Simulation summary

fluorite-structured PbF2(110) with a Ni(001) overlayer by r2SCAN+rVV10 (remark: this method failed a lab check: a work of adhesion's change between two substrates) → interface separation energy 0.90 J m⁻², work of adhesion W_ad (at most 2γ_metal) 0.90 J m⁻², wetting angle θ 134 °
Fd-3m Ge(100) on Pm-3m BaSnO3(110), fit 3 by r2SCAN+rVV10 → work of separation per unit area 1.52 J m⁻², d_min (film–substrate) 1.79 Å, interface dipole (ID) -0.0395 eV
F-43m ZnS(110)/Pnma YScO3(100) interface by r2SCAN+rVV10 → work of separation per unit area 1.25 J m⁻², d_min (film–substrate) 1.98 Å, interface dipole (ID) 1.35 eV
Fm-3m SrS(100) on Pm-3m UO3(100) by r2SCAN+rVV10 → work of separation per unit area 0.596 J m⁻², d_min (film–substrate) 2.49 Å, interface dipole (ID) -1.22 eV
Fm-3m ThSe(100)/P6_3/mmc Co(0001) interface by r2SCAN+rVV10 → work of separation per unit area 2.21 J m⁻², d_min (film–substrate) 2.51 Å, contact potential difference -2.41 eV
C2/c Bi2Se3O10(110)/P-4m2 Ga2AsP(100) [zincblende (110)] interface by r2SCAN+rVV10 → work of separation per unit area 0.48 J m⁻², d_min (film–substrate) 1.95 Å, interface dipole (ID) 0.04 eV
R-3 CaSnO3(01-12) on P-3m1 Pr2O2S(01-11) by r2SCAN+rVV10 → work of separation per unit area 1.17 J m⁻², d_min (film–substrate) 2.09 Å, interface dipole (ID) -0.392 eV
P-62m Pd2Si(11-21)/Fddd TiSi2(001) interface, lattice match 4 by r2SCAN+rVV10 → work of separation per unit area 2.79 J m⁻², d_min (film–substrate) 2.38 Å, contact potential difference 1.46 eV
P6_3/mmc Ti2AlN(0001)/Fm-3m SnF3(111) interface by r2SCAN+rVV10 (remark: this method failed a lab check: work of separation) → work of separation per unit area 3.79 J m⁻²
Pmn2_1 AgCu2PS4(010)/P6_3/mmc LiO(10-10) interface by r2SCAN+rVV10 → work of separation per unit area 0.24 J m⁻², d_min (film–substrate) 2.50 Å, interface dipole (ID) 0.19 eV
Cmc2_1 WP2(111)/F-43m BeS(110) interface by r2SCAN+rVV10 (remark: this method failed a lab check: work of separation) → work of separation per unit area 0.606 J m⁻²
N-ended TaN(0001) (tungsten carbide type) with a Ni(111) overlayer by r2SCAN+rVV10 → interface separation energy 3.72 J m⁻², work of adhesion W_ad (at most 2γ_metal) 3.72 J m⁻², wetting angle θ 60 °, metal–substrate distance 1.58 Å
Fm-3m KH(110) on Pmc21 AlGaN2(100) [wurtzite (11-20)] by r2SCAN+rVV10 → work of separation per unit area 1.29 J m⁻², d_min (film–substrate) 1.65 Å, interface dipole (ID) -2.92 eV
Pm-3m RbCaF3(100)/Fm-3m SnF3(100) interface by r2SCAN+rVV10 → work of separation per unit area 0.563 J m⁻², d_min (film–substrate) 2.21 Å, interface dipole (ID) -3.22 eV
Pm-3m Ba3SnO(111) on P6322 Ni3N(0001) by r2SCAN+rVV10 → work of separation per unit area 2.50 J m⁻², d_min (film–substrate) 2.11 Å, contact potential difference -3.08 eV
Fm-3m Ag(100)/R-3 Ba2BiSbO6(11-20) interface by r2SCAN+rVV10 (remark: this method failed a lab check: work of separation) → work of separation per unit area 0.84 J m⁻²